Computed values

Q: What does r2SCAN meta-GGA give for rhombohedral lanthanum (La) (R-3m)?
A: The mean Bader charge (La) is 0.00 e.

Task: estimate the r2SCAN meta-GGA result for tetragonal RbLaGe(CN₂)₄ (I-4).
Answer: mean Bader charge (Rb) 0.91 e, mean Bader charge (La) 2.25 e, mean Bader charge (Ge) 2.21 e, mean Bader charge (C) 1.76 e and mean Bader charge (N) -1.55 e

Q: What does r2SCAN+U give for trigonal NpAm₂O₆ (P-3m1)?
A: The mean Bader charge (Np) is 2.61 e, the mean Bader charge (Am) is 2.33 e and the mean Bader charge (O) is -1.21 e.

Q: What does r2SCAN meta-GGA give for monoclinic La₄Ga₂Ge₅ (P2/m)?
A: The mean Bader charge (La) is 1.43 e, the mean Bader charge (Ga) is -0.59 e and the mean Bader charge (Ge) is -0.90 e.

Task: estimate the r2SCAN meta-GGA result for SmAg2In (Fm-3m).
Answer: mean Bader charge (Sm) 1.49 e, mean Bader charge (Ag) -0.69 e and mean Bader charge (In) -0.11 e

Q: What does r2SCAN+rVV10 give for rhombohedral Ba₂PtZn (R3m)?
A: The mean Bader charge (Ba) is 0.82 e, the mean Bader charge (Pt) is -1.55 e and the mean Bader charge (Zn) is -0.09 e.

Q: What does r2SCAN meta-GGA give for Zn5SeS4 (P3m1)?
A: The mean Bader charge (Zn) is 0.94 e, the mean Bader charge (Se) is -0.84 e and the mean Bader charge (S) is -0.97 e.

Task: estimate the r2SCAN+rVV10 result for tetragonal Cs₂SeBr₂Cl₄ (I4/mmm).
Answer: mean Bader charge (Cs) 0.87 e, mean Bader charge (Se) 1.14 e, mean Bader charge (Br) -0.41 e and mean Bader charge (Cl) -0.51 e

Q: What does r2SCAN meta-GGA give for CoNi2CuN (P4/mmm)?
A: The mean Bader charge (Co) is 0.60 e, the mean Bader charge (Ni) is 0.35 e, the mean Bader charge (Cu) is -0.01 e and the mean Bader charge (N) is -1.29 e.

Task: estimate the r2SCAN meta-GGA result for tetragonal CaPtAs (I4₁md).
Answer: mean Bader charge (Ca) 1.47 e, mean Bader charge (Pt) -1.00 e and mean Bader charge (As) -0.47 e

Q: What does r2SCAN+rVV10 give for trigonal RbLiTcBr₆ (P-31c)?
A: The mean Bader charge (Rb) is 0.87 e, the mean Bader charge (Li) is 0.91 e, the mean Bader charge (Tc) is 1.45 e and the mean Bader charge (Br) is -0.54 e.

Q: What does r2SCAN+rVV10 give for orthorhombic sodium octahydrotriborate (NaB₃H₈) (Pmn2₁)?
A: The mean Bader charge (Na) is 0.90 e, the mean Bader charge (B) is 1.39 e and the mean Bader charge (H) is -0.64 e.